Computed values

DFT (PBEsol) predicts that NbPtTl (space group F-43m) has a unit-cell volume (12 atoms) of 243.7 Å³.

r2SCAN+rVV10 predicts that FeAgRb2Br6 (space group I4/m, tetragonal) has a unit-cell volume (Z = 2) of 594.0 Å³.

r2SCAN meta-GGA predicts that Mo2PmTlO8 (space group P4/nnc, tetragonal) has a unit-cell volume (Z = 2) of 375.1 Å³ and a volume per atom of 15.63 Å³.

DFT (PBEsol) predicts that BiRbTe2 (space group R-3m, rhombohedral) has a unit-cell volume (hexagonal axes, Z = 3) of 453.7 Å³.

PBE+D3(BJ) gives In4TeSeS2 (space group P3m1, trigonal) a unit-cell volume of 232.5 Å³ and a number of formula units Z of 1.

DFT (PBEsol) gives Re2MoO9 (space group Cmmm) a unit-cell volume of 349.2 Å³ and a number of formula units Z of 2.

r2SCAN+rVV10 gives baddeleyite-type tantalum oxynitride a unit-cell volume (12 atoms) of 127.3 Å³.

r2SCAN meta-GGA gives Zn2Pt2MgSr (space group P-3m1, trigonal) a unit-cell volume (Z = 1) of 119.2 Å³.

r2SCAN meta-GGA gives Ga2TaGe2 (space group P4mm, tetragonal) a unit-cell volume of 94.00 Å³, a number of formula units Z of 1 and a volume per atom of 18.80 Å³.

HSE06 hybrid DFT predicts that Li2MgZn (space group Fm-3m) has a unit-cell volume of 273.2 Å³ and a number of formula units Z of 4.

r2SCAN+U+rVV10 predicts that Pt3Ca2O8 (space group C2/m, monoclinic) has a unit-cell volume of 336.7 Å³ and a number of atoms in the cell of 26.

HSEsol predicts that TiRuCoGa (space group F-43m) has a unit-cell volume (Z = 4) of 201.1 Å³.